crystal  symmetry  functional  result
rock-salt MgO  -  DFT-PBEsol  unit-cell volume (Z = 4) 74.96 Å³; volume per atom 9.370 Å³
B4 Mg1  Pnma, orthorhombic  DFT (r2SCAN)  volume of the conventional unit cell 177.7 Å³; number of atoms in the cell 20
LaYO3  P-6m2  hybrid DFT (HSE06)  volume of the unit cell 102.3 Å³; number of atoms in the cell 5
As2 Ga1 In1  P3m1, trigonal  DFT-PBEsol  cell volume 101.8 Å³; number of formula units Z 1
As2 Si1 Th3  P4/nmm, tetragonal  DFT (r2SCAN)  cell volume 328.8 Å³; number of formula units Z 2; volume per atom 27.40 Å³
As4 B1 Ga2 In1  Cm, monoclinic  DFT-PBEsol  unit cell volume (16 atoms) 345.5 Å³
BaAlO3  Pm-3m  DFT (LDA)  unit-cell volume (Z = 1) 57.27 Å³; volume per atom 11.45 Å³
Al1 In3 N6 Y2  Cm, monoclinic  DFT (r2SCAN)  volume of the unit cell 308.4 Å³; number of atoms in the cell 24
Ga2 P1 Sb1  R3m, rhombohedral  PET-OMAD-S (machine-learned potential)  conventional cell volume (hexagonal axes) 289.2 Å³; number of formula units Z 3
Sb2 Sn1 Te1  R3̄m, rhombohedral  DFT (r2SCAN)  unit cell volume (hexagonal axes, Z = 6) 735.1 Å³; volume per atom 30.63 Å³
RbIrTaO6  Imm2  r²SCAN+rVV10  unit cell volume (36 atoms) 541.8 Å³
A15 Mo3Ga  Pm-3n  r²SCAN+D4  cell volume (8 atoms) 119.6 Å³; volume per atom 14.95 Å³